Calculated properties

At the GW (G0W0 from r²SCAN) level, CuMoF6 (space group P-1) shows a distance between the two spins' valence tops of 1.30 eV, a distance between the two spins' conduction bottoms of 0.96 eV, a quasiparticle weight at valence top of 0.56 and a quasiparticle weight at conduction bottom of 0.54.